| compound | space group | case | theory | frequency below which heat is carried (50%) [cm-1] | frequency below which heat is carried (90%) [cm-1] |
|---|---|---|---|---|---|
| AlGaMgS4 | I-4, tetragonal | for T = 300 K | r2SCAN | 55 | 108 |
| B4La2O9 | P-1, triclinic | for T = 300 K | r2SCAN | 63 | 161 |
| Bi2SnTe4 | R-3m, rhombohedral | for T = 300 K | r2SCAN+rVV10 | 27 | 90 |
| BaFeO8Se2 | P-1, triclinic | for T = 600 K | r2SCAN+U | 50 | 186 |
| O3SrV | P-1, triclinic | for T = 600 K | r2SCAN+U | 73 | 569 |